DFT results

At the DFT (r2SCAN) level, Cu8Si [I4/mmm] shows an interband contribution to ε2 at 3 eV of 8.0 and an interband contribution to ε2 at 5 eV of 6.1.
At the DFT (r2SCAN) level, monoclinic Ag7 Ga1 In4 [C2/m] shows an interband contribution to ε2 at 0.5 eV of 111, an interband contribution to ε2 at 0.75 eV of 74, an interband contribution to ε2 at 1 eV of 56, an interband contribution to ε2 at 1.25 eV of 45, an interband contribution to ε2 at 1.5 eV of 36 and an interband contribution to ε2 at 2 eV of 22.
According to DFT (r2SCAN), Fe2TiSi [P4/mmm] has an interband contribution to ε2 at 3 eV of 26 and an interband contribution to ε2 at 5 eV of 11.
According to DFT (r2SCAN), tetragonal Ge2 N1 Ti2 Y2 [I4/mmm] has an interband contribution to ε2 at 3 eV of 11 and an interband contribution to ε2 at 5 eV of 6.8.
According to r2SCAN+rVV10, La6Sb2AsSe3 [C2/m] has an interband contribution to ε2 at 3 eV of 6.9 and an interband contribution to ε2 at 5 eV of 7.5.
At the DFT (r2SCAN) level, monoclinic In1 O1 Y3 [C2/c] shows an interband contribution to ε2 at 0.5 eV of 44, an interband contribution to ε2 at 0.75 eV of 32, an interband contribution to ε2 at 1 eV of 28, an interband contribution to ε2 at 1.25 eV of 17, an interband contribution to ε2 at 1.5 eV of 17 and an interband contribution to ε2 at 2 eV of 13.
At the DFT (r2SCAN) level, orthorhombic Ca6 Ga1 Mg5 [Immm] shows an interband contribution to ε2 at 3 eV of 5.6 and an interband contribution to ε2 at 5 eV of 2.0.
According to DFT (r2SCAN), tetragonal Ca1 Cr1 In5 [P4/mmm] has an interband contribution to ε2 at 0.5 eV of 67, an interband contribution to ε2 at 0.75 eV of 63, an interband contribution to ε2 at 1 eV of 56, an interband contribution to ε2 at 1.25 eV of 39, an interband contribution to ε2 at 1.5 eV of 31 and an interband contribution to ε2 at 2 eV of 24.
At the DFT (r2SCAN) level, orthorhombic Hf1 In4 Mg2 [Cmmm] shows an interband contribution to ε2 at 0.5 eV of 57, an interband contribution to ε2 at 0.75 eV of 54, an interband contribution to ε2 at 1 eV of 54, an interband contribution to ε2 at 1.25 eV of 38, an interband contribution to ε2 at 1.5 eV of 30 and an interband contribution to ε2 at 2 eV of 20.
At the DFT (r2SCAN) level, SrCaPtAu [F-43m] shows an interband contribution to ε2 at 0.5 eV of 1.6, an interband contribution to ε2 at 0.75 eV of 0.87, an interband contribution to ε2 at 1 eV of 1.8, an interband contribution to ε2 at 1.25 eV of 3.3, an interband contribution to ε2 at 1.5 eV of 6.9 and an interband contribution to ε2 at 2 eV of 21.
According to DFT (r2SCAN), hexagonal Sn6 V6 Zr1 [P6/mmm] has an interband contribution to ε2 at 3 eV of 14 and an interband contribution to ε2 at 5 eV of 15.
At the DFT (r2SCAN) level, hexagonal Al3 Au1 Mg2 [P63/mmc] shows an interband contribution to ε2 at 0.5 eV of 69, an interband contribution to ε2 at 0.75 eV of 67, an interband contribution to ε2 at 1 eV of 69, an interband contribution to ε2 at 1.25 eV of 61, an interband contribution to ε2 at 1.5 eV of 40 and an interband contribution to ε2 at 2 eV of 34.